Formula  Symmetry  Method  400–700 nm absorption cross section per volume of a sphere in water in the small-particle limit [μm²/μm³]  700–1350 nm absorption cross section per volume of a sphere in water in the small-particle limit [μm²/μm³]
Nb5P4  I4/m  r²SCAN  13  4.8
Ca3Ag2Al  P4/mmm  r²SCAN  34  6.3
Y2ScAlN  P4/mmm  r²SCAN  15  2.8
Pd2Pt9In  P4/mmm  r²SCAN  14  2.4
Ni5Rh2Cu  I4/mmm  r²SCAN  12  2.6
Mg2Cu2In  P4/mbm  r²SCAN  10  1.7
IrCu4Zn  Cmmm  r²SCAN  16  4.8
Sr2Cu3Ga5  P-4m2  r²SCAN  16  4.4
MgIn15Sn4  P4/mmm  r²SCAN  4.1  1.1
Hf4AlGe  I422  r²SCAN  14  6.3
Hf2CrIr  Fm-3m  r²SCAN  11  5.2
ScPdAgAu  I-4m2  r²SCAN  13  5.7
BaMo3Se3  P63/m  r²SCAN  5.9  4.7
MgNbRu2  P4/mmm  r²SCAN  9.5  6.0
LiPb2SbS4  Imma  r²SCAN  9.7  2.1
La3Rh4Ge4  Immm  r²SCAN  17  5.7
Ti6MoGa  P-6m2  r²SCAN  13  3.6
PtAl3  P21/m  r²SCAN  13  4.2
Ag3Au12Sn  P4/mmm  r²SCAN  27  1.7
LaPtCuGe2  P4/nmm  r²SCAN  18  7.9
Y2In3Sn3  Pmmm  r²SCAN  12  3.1
La3Rh2Sn4  C2/m  r²SCAN  16  5.9
Sr2Ca2In2N  I41/amd  r²SCAN  21  4.6
Mg8Ag6Al  R-3  r²SCAN  19  3.8
Cu2PtGa  P21/m  r²SCAN  19  4.2
LaHf5  P-62m  r²SCAN  12  3.9
NiZrTe2  Cmce  r2SCAN+rVV10  12  5.5
Ba2SrAlO  P4/mmm  r2SCAN+rVV10  28  8.7
Sc3Ir4Ga  R-3m  r²SCAN  18  4.4
TiFe2Zn  P4/mmm  r²SCAN  14  4.7
Mg3NiRh2In3  P-62m  r²SCAN  20  4.5
Ir3GaAl2  P4/mmm  r²SCAN  15  6.3